Q: What does r2SCAN with HSE06 band edges give for a Se vacancy defect in Cu2HgSSe3Si (Cm, No. 8) (site 2a: 0.64 0 0.21)?
A: The number of unpaired spins in charge state +2 is 0.00, the number of unpaired spins in charge state 0 is 0.00 and the number of unpaired spins in charge state -1 is 1.